Simulation summary

## Pd7Au5 in C2/m
r2SCAN results
calculated band gap: 0.00 eV